Simulation summary

r2SCAN+rVV10 gives Sb-121 Moessbauer spectrometry of GeSb (C2/m) a ⟨δ⟩ relative to InSb of -1.99 mm/s.